Simulation summary

Compound, Symmetry, System, Functional, Remark, Result
AlPS4, I-4, "(001) plane strained biaxially by -3%, remaining dimensions unchanged", r2SCAN+D4, -, "energy relative to the unstrained cell 8.067 meV/atom; mean in-plane stress, positive in tension -2.032 GPa"
SnMgO3, P2_1/m, uniaxial strain ε = -0.8% along [010], BEEF-vdW, -, "energy relative to the unstrained cell 0.585 meV/atom; uniaxial stress, positive in tension -1.562 GPa"
AuIn2, Fm-3m, -0.75% uniaxial strain along [111], PET-MAD-S 1.6 (machine-learned potential), -, "energy relative to the unstrained cell 0.242 meV/atom; uniaxial stress, positive in tension -0.403 GPa"
CaPdF6, Fm-3m, +3% biaxial strain in the (111) plane, GGA-PBEsol, -, "energy relative to the unstrained cell 4.072 meV/atom; mean in-plane stress, positive in tension 1.254 GPa"
ScAg2NaCl6, R-3, "uniaxial ε_[1-100] = +2%, ε⊥ = 0", r²SCAN, -, "energy relative to the unstrained cell 1.302 meV/atom; uniaxial stress, positive in tension 0.859 GPa"
ZnNiCo2Sc4, R-3m, uniaxial strain ε = +4.5% along [1-100], MACE-MPA-0 (machine-learned potential), -, "energy relative to the unstrained cell 10.74 meV/atom; uniaxial stress, positive in tension 4.673 GPa"
Al4PdAg3Mg2, P1, "uniaxial ε_[100] = +2.4%, ε⊥ = 0", PET-MAD-S 1.6 (machine-learned potential), doubtful, "energy relative to the unstrained cell 4.012 meV/atom; uniaxial stress, positive in tension 3.025 GPa"
SiO2, P6_322, uniaxial strain ε = -2.4% along [11-20], SevenNet-l3i5 (machine-learned potential), "doubtful: the cells may differ in a second way, such as a distortion that only some of them made, so their differences needn't come from the stated change", "energy relative to the unstrained cell 1.108 meV/atom; uniaxial stress, positive in tension -1.035 GPa"
Ga2InAlN2As2, Pm, +4.5% equibiaxial strain in (001), r²SCAN, -, "energy relative to the unstrained cell 43.97 meV/atom; mean in-plane stress, positive in tension 8.629 GPa"
Ta2O5, Pmmn, uniaxial strain ε = +3% along [010], GAM, -, "energy relative to the unstrained cell 7.004 meV/atom; uniaxial stress, positive in tension 5.217 GPa"
ordered Mg0.5Zn0.5S, P3m1, "uniaxial ε_[1-100] = +3%, ε⊥ = 0", r²SCAN, -, "energy relative to the unstrained cell 6.035 meV/atom; uniaxial stress, positive in tension 3.001 GPa"
Hf5Te4, I4/m, -0.5% equibiaxial strain in (001), PET-MAD-S 1.6 (machine-learned potential), -, "energy relative to the unstrained cell 0.501 meV/atom; mean in-plane stress, positive in tension -0.694 GPa"